{"compound": "Sc3AlSe6", "space_group": "Cmc21", "method": "r²SCAN", "splitting of the top two valence bands [eV]": 0.18}
{"compound": "trigonal RhPtSb₂", "space_group": "P3̄m1", "method": "PBEsol + SOC", "λ": 0.66, "Σλ_ν/λ for the three lowest phonon branches (ν = 1–3) [%]": 58, "Tc [K]": 2.2, "superconducting critical temperature Tc (anisotropic calculation) [K]": 2.4, "McMillan Tc [K]": 2.4, "Allen–Dynes Tc [K]": 2.5}